LDA (VWN) gives PPtTb (F-43m, no. 216) (remark: another spin order may be lower) a net magnetic moment of 6.00 μB per formula unit. rev-vdW-DF2 gives Bi2CoNiO6 (P4mm, no. 99) (remark: another spin order may be lower) a net magnetic moment of 1.38 μB per formula unit. HSE06 gives O9RuSr3Zr2 (P4/mmm, no. 123) (remark: another spin order may be lower) a net magnetic moment of 2.12 μB per formula unit. r2SCAN predicts that Ba6SrIr (C2/c) has a net magnetic moment of 0.85 μB per formula unit.